Computed values

compound, space group, system, method, remark, result, experiment
"hexagonal InN(11-20) grown on cubic Ge(110), coincidence cell 3", -, -, r2SCAN+rVV10 with HSE06 band edges, -, hole barrier from InN into Ge -1.28 eV; electron barrier from Ge into InN -1.27 eV, -
Ba2AgGa intermetallic, P21/m, -, r2SCAN meta-GGA, -, G 9.4 GPa; Young's modulus E 25.0 GPa; lateral contraction ratio ν 0.33; ρ 5.27 g/cm³; K 25.0 GPa; universal anisotropy 0.87, -
rubidium manganese sulfide Rb4MnS4, P42/nmc, -, r2SCAN+rVV10, -, DOS(EF) 0.13 per eV per atom, -
Mn2NiIr, I-4m2, -, r2SCAN meta-GGA, -, "plasma frequency ωp 3.39 eV; root mean square (RMS) electron velocity on the Fermi surface 3.36 ×10⁵ m/s; electrical resistivity times electron MFP 15.9 ×10⁻¹⁶ Ω m²; minimum plasma energy ħω_p 2.35 eV; ωp,max 3.80 eV; electrical resistivity times electron mean free path (ρ·λ) for transport along the best axis 12.8 ×10⁻¹⁶ Ω m²", -
tantalum ruthenium aluminum carbide Ta3RuAl2C, Fd-3m, -, r2SCAN meta-GGA, -, mean Bader charge on tantalum atoms 1.06 e; mean Bader charge on ruthenium atoms -3.77 e; mean Bader charge on aluminum atoms 1.35 e; mean Bader charge on carbon atoms -2.11 e, -
ZrAuZn4 intermetallic, P6/mmm, -, r2SCAN+SOC, -, V/N 15.9 Å3/atom, -
CaZnOS, P63mc, conduction-band electrons, HSE06 + SOC, -, Seebeck coefficient α for a doping density of 1e+18/cm³ at 300 K -331 μV K⁻¹; Seebeck coefficient α for a doping density of 1e+19/cm³ at 300 K -150 μV K⁻¹; Seebeck coefficient α for a doping density of 1e+20/cm³ at 300 K -41 μV K⁻¹, -
lithium cerium nitride Li2CeN2, P-3m1, T/K = 300, r2SCAN meta-GGA, -, lattice component of thermal conductivity (κl) 7.6 W/m-K; phonon thermal conductivity of the isotopically pure crystal 7.6 W/m-K; κph with boundary scattering for 100 nm grains 5.2 W/m-K; phonon thermal diffusivity 2.8 mm²/s; heat capacity at constant volume (Cv) 2.73 MJ/(m³ K); heat-capacity-weighted anharmonic linewidth-to-frequency ratio in percent 4.9, -
chalcopyrite ZnSnP2, I-42d, -, HSE06 hybrid DFT, -, calculated bandgap 1.73 eV, band gap = 1.62 eV
AgAsF4, Pmn21, in the AgSbF4 lattice, GGA-PBEsol, -, nearest-neighbor distance averaged over all atoms 2.020 Å; avg. NN distance at the As site (6 neighbors) 2.162 Å, -
lead tin titanium oxide Pb2SnTiO6, P4/mmm, -, QSGW, -, calculated direct band gap 3.735 eV; median energy of optical excitations 7.980 eV, -
vanadium iron rhodium silicide V4Fe7RhSi4, P-43m, -, MACE-MPA-0 (machine-learned potential), -, lowest q = 0 optical phonon frequency ν_opt (minus sign if imaginary) 134.2 cm-1, -
VNiGa intermetallic, P63/mmc, -, r2SCAN meta-GGA, -, incompressibility 157 GPa, -
Zr6GaBi2 intermetallic, P-62m, -, r2SCAN meta-GGA, "metallic, and in good metals electrons carry most of the heat", "κe (Wiedemann–Franz, 300 K) 13 W/m-K; ratio of bulk modulus to shear modulus 1.99; longitudinal acoustic velocity 4.63 km/s; sound velocity vT (shear mode) 2.54 km/s; average acoustic velocity 2.83 km/s; Debye temperature θD 297 K; glass limit of κ_lat 0.67 W/m-K", -
KZn2GaSiAs2S2, P3m1, temperature: 300, "Boltzmann equation in PET-MAD, on a structure that the potential relaxed and DFT didn't", -, "mean phonon thermal conductivity κph at 300 K from the Peierls-Boltzmann equation with a learned interatomic potential 7.07 W/m-K; largest eigenvalue of the κl tensor at 300 K (MLIP + BTE) 8.97 W/m-K; smallest principal value of the MLIP-based BTE lattice thermal conductivity tensor at 300 K 3.27 W/m-K; lattice thermal conductivity anisotropy ratio κ_max/κ_min at 300 K (BTE, machine-learned potential) 2.75; MLIP-BTE average κ_lat at 300 K with no isotope scattering 7.33 W/m-K; average fractional linewidth Γ/ω at T = 300 K from the phonon BTE with an ML potential 1.19 %", -
SrAu5Al intermetallic, I-4m2, -, r2SCAN meta-GGA, -, DOS at EF with SOC 0.30 per eV per atom, -
Y5Al2Ge, I4/mcm, -, r2SCAN meta-GGA, -, "plasma frequency ωp 1.85 eV; root mean square (RMS) electron velocity on the Fermi surface 2.21 ×10⁵ m/s; electrical resistivity times electron MFP 34.5 ×10⁻¹⁶ Ω m²; minimum plasma energy ħω_p 1.56 eV; ωp,max 1.97 eV; electrical resistivity times electron mean free path (ρ·λ) for transport along the best axis 30.3 ×10⁻¹⁶ Ω m²", -
monoclinic NdS2(100) grown on orthorhombic Ag2SeO4(011), -, -, r2SCAN+rVV10 with HSE06 band edges, 4f levels left out, hole barrier from NdS2 into Ag2SeO4 1.53 eV; electron barrier from Ag2SeO4 into NdS2 0.513 eV, -
La6MgGe2S14, P3, -, r2SCAN meta-GGA, -, elastic constant C11 107 GPa; elastic constant C12 38.5 GPa; elastic constant C13 47.2 GPa; elastic constant C33 97.6 GPa; elastic constant C44 37.9 GPa; elastic constant C14 -2.0 GPa, -
strontium tantalum vanadium oxide Sr4Ta3VO12, Im-3m, -, r2SCAN meta-GGA, -, magnon band width 171 meV, -
Sr4Ga(CN2)N3, P21/c, "(100) surface, ending in N over C", r2SCAN meta-GGA, -, directionally averaged tensile surface stress -0.4 N/m, -
TiV2 intermetallic, I4/mmm, (101) slab, r2SCAN meta-GGA, -, work function 3.77 eV, -
V2RuGe, P21/m, -, r2SCAN meta-GGA, -, bare conduction-electron plasma energy Ep 3.32 eV; lowest of the three principal unscreened plasma energies 2.08 eV; lowest plasmon frequency 20.61 eV; opaque-surface solar absorptance α_sol 41 %; daylight transmittance of a 10 nm film 14 %; width of the hyperbolic region 0.00 eV, -
neodymium cobalt germanide NdCo2Ge2, I4/mmm, -, r2SCAN meta-GGA, -, "ε″ (interband, 3 eV) 10; ε″ (interband, 5 eV) 10", -
barium magnesium selenide BaMgSe2, Cmcm, conduction-band electrons, r2SCAN + SOC, -, maximum S²σ/τ at 300 K 3.0 ×10¹⁰ W/(m K² s); maximum S²σ/τ at 600 K 8.4 ×10¹⁰ W/(m K² s); maximum S²σ/τ at 900 K 15 ×10¹⁰ W/(m K² s), -
Mg3FeO4, C2/m, -, r2SCAN+U, -, m*_DOS (electrons) 0.39 m_0; conduction band effective density of states Nc at 300 K 6.2e+18 cm^-3; splitting between the lowest CB and the next like-spin CB 0.15 eV; hole effective mass mp* 20 m_0; valence band DOS mass 16 m_0; effective DOS Nv (T = 300 K) 1.6e+21 cm^-3, -
KTi3Si2O(PO4)6, P-31c, -, r2SCAN+U, -, electric field gradient Vzz at P 4.03 ×10²¹ V/m²; asymmetry parameter η of the P EFG tensor 0.19, -
CuZn2GaS4, I-42m, -, r2SCAN meta-GGA, -, modulus of the zinc nuclear quadrupole coupling e²Qq/h 0.595 MHz; highest ν_NQR(Zn) 0.179 MHz; electric field gradient Vzz at Ga -0.28 ×10²¹ V/m²; asymmetry parameter η of the Ga EFG tensor 0.00; modulus of the gallium nuclear quadrupole coupling e²Qq/h 1.15 MHz; highest ν_NQR(Ga) 0.576 MHz, -
lithium cerium bromide LiCe2Br6, C2/m, -, r2SCAN+rVV10, -, hole effective mass parallel to the layers 12 m_0; valence band DOS mass 14 m_0; effective DOS Nv (T = 300 K) 1.3e+21 cm^-3; splitting between the top valence band and the next same-spin band 0.01 eV, -
calcium silver phosphide CaAgP, P-62m, "S incorporated on the P sublattice, crystallographic site 2d, x/a = 1/3, y/b = 2/3, z/c = 0.5", HSE06 hybrid DFT, -, (0/+) thermodynamic transition level above the valence band edge 0.15 eV; (0/+) thermodynamic transition level below the conduction band edge 0.00 eV, -
barium cobalt ruthenium phosphide BaCoRuP2, I-4m2, -, r2SCAN meta-GGA, -, "phonon-limited resistivity at 300 K along the most conductive direction (r2SCAN, with any spin-orbit correction) 18.04 μΩ cm", -
Pd2GaSi, P4/mmm, -, WC, -, DOS within ~0.2 eV of EF 0.314 states/eV per atom; mean carrier speed at the Fermi energy 8.061 10⁵ m/s, -